First-principles data

trigonal Ra3Si6O12N2 (space group P-3)
functional: hybrid DFT (HSE06)
calculated VBM–CBM gap: 6.01 eV

orthorhombic Cu3Pd13 (space group Amm2)
functional: DFT (r2SCAN)
calculated VBM–CBM gap: 0.00 eV